compound; space group; theory; remark; elastic constant C44 [GPa]; polycrystalline Poisson's ratio ν (Hill average); longitudinal wave velocity of the polycrystalline aggregate [km s⁻¹]; isotropic aggregate V_S [km s⁻¹]; Debye temperature from elastic wave velocities [K]
Fe-Co-Pt compound Fe9Co2Pt; P4/mmm; SevenNet-0 (machine-learned potential); doubtful: it relaxed to a cell whose proportions differ from the given one's by over 8%; 97.61; 0.418; 5.624; 2.111; 310.7